According to r²SCAN shifted to the HSE06 gap, RbAm(CO3)2 in C2/c has a direct absorption edge (α = 1 μm⁻¹) of 3.38 eV, a calculated blueshift of the absorption onset from the bandgap of 0.12 eV, a direct absorption edge (α = 10 μm⁻¹) of 3.44 eV, an absorption coefficient at 589 nm from direct transitions of 0.00 per μm and an ideal PCE at 0.5 μm absorber thickness (direct transitions only) of 1.6 %. According to r²SCAN with HSE06 band edges, N vacancy in Ca4GeN4 in P21/c (site 4e at 0.09 0.75 0.51, in the growth that favours it most) (remark: further charges may be stable) has an E_form (E_F at midgap) of 0.16 eV. At the SevenNet-0 (machine-learned potential) level, Cu2Al in I4/mmm (on the lattice of Au2Al) shows a lowest ω_opt(Γ) (< 0 if imaginary) of 70.36 1/cm. According to DFT (r2SCAN), the (11-20) surface plane of La4N2O in R-3m, No. 166 (7.2 Å slab) has a calculated E_gap of 0.00 eV. At the DFT (r2SCAN) level, the (110) surface plane of AgMg2AlSe4 in I-42m, No. 121 shows a surface energy σ of 0.50 J m-2. At the r²SCAN+rVV10 level, the TaB2 (0001) (P6/mmm)/K2Se (111) (Fm-3m) interface shows a minimum interfacial distance of 3.24 Å and an interface dipole barrier of 2.92 eV. According to HSE06+D3, alpha-SnS in Pnma, No. 62 has a Θ_D of 266 K. Experimentally, SnS (Pnma) has a Debye temperature of 270 K (orthorhombic, 80 K). At the r²SCAN with HSE06 band edges level, Li incorporated on the Mg sublattice (Li_Mg) in BaMg(CO3)2 in R-3, No. 148 (remark: further charges may be stable) shows a number of singly occupied orbitals in the 0 charge state of 1 and a number of singly occupied orbitals in the -1 charge state of 0.00. At the DFT (r2SCAN) level, NbFeRuIr in Pmmm, No. 47 shows a first-neighbor distance r(Fe–Ir) of 2.67 Å and a first-neighbor distance r(Nb–Ru) of 2.67 Å. According to r²SCAN+U+rVV10, NiSb3O6 in P-1, No. 2 has an average volume per atom of 14.7 Å³ per atom. According to DFT (r2SCAN), MgAgSb in Pnma, No. 62 has a C_abs/V of a small sphere in water (400–700 nm) of 7.7 μm²/μm³ and a C_abs/V of a small sphere in water (700–1350 nm) of 1.4 μm²/μm³. According to DFT (r2SCAN), ScHfPTe in R3m, No. 160 has an occupied Te 5s band center relative to the Fermi level of -12.55 eV, a Te 5p electron count per atom (filled states) of 4.5 and an occupied Te 5p band center relative to the Fermi level of -4.17 eV. At the DFT (r2SCAN) level, the (0001) surface plane of hexagonal Ni3Sn (outermost layer Ni3Sn, subsurface Ni3Sn) shows an outward relaxation of surface Ni atoms relative to the slab center of -0.08 Å and an outward relaxation of surface Sn atoms relative to the slab center of 0.18 Å. At the HSE06 + SOC level, electron carriers in K2PtH4 in P42/mnm, No. 136 shows a peak thermoelectric power factor per relaxation time at room temperature of 19 ×10¹⁰ W/(m K² s), a peak thermoelectric power factor per relaxation time at 600 K of 36 ×10¹⁰ W/(m K² s) and a peak thermoelectric power factor per relaxation time at 900 K of 49 ×10¹⁰ W/(m K² s). According to DFT (r2SCAN), ThCoGe in Cmcm, No. 63 has a mean Bader charge on thorium atoms of 1.70 e, a mean Bader charge on cobalt atoms of -0.66 e and a mean Bader charge on germanium atoms of -1.04 e. At the DFT (r2SCAN) level, BaAl2O4 in Ama2 (remark: without LO-TO splitting) shows a highest-frequency Γ mode without LO–TO splitting of 946 1/cm. According to DFT (r2SCAN), AcH2 in Fm-3m, No. 225 has an Ac-6d N(E_F) per eV per Ac atom of 0.70, an Ac-5f N(E_F) per eV per Ac atom of 0.10 and a H-1s N(E_F) per eV per H atom of 0.006. At the r²SCAN+rVV10 level, Mg3Be4Te7 in P21, No. 4 shows an average volume per atom of 26.7 Å³ per atom. According to rVV10, Mo2S2SeTe in Cm (+2% biaxial strain in the (100) plane, other dimensions held) has an energy difference ΔE with respect to the unstrained lattice of 10.55 meV/atom and an average in-plane stress (tensile positive) of 3.869 GPa. According to hybrid DFT (HSE06), Sc incorporated on the Mg sublattice (Sc_Mg) in NiAs-type MgTe in P63/mmc, No. 194 has a (+/0) thermodynamic transition level above the valence band edge of 1.50 eV and a (+/0) thermodynamic transition level below the conduction band edge of 0.01 eV. According to DFT (r2SCAN), amorphous Al39Zn34Sn27 oxide (remark: a learned potential made the glass) has an ε(0) of 11.813. At the HSEsol level, MgAl4Te7 in P1 shows an electronic contribution to the dielectric constant of 7.16, a frequency of the lowest Γ-point optical mode of 48 1/cm and a highest zone-centre phonon wavenumber with the longitudinal-optical (LO) correction of 376 1/cm. At the rVV10 level, a nanosheet of Mo2SSe2Te in C2/m, No. 12 (1-layer-thick film) shows an energy of cleavage of 0.45 J m-2. At the r²SCAN+rVV10 with HSE06 band edges level, interstitial Bi (Bi_i) in BiIn3S4 in Cc, No. 9 (remark: further charges may be stable) shows a PL band width W(300 K) for electron capture by the +2 state of 0.25 eV.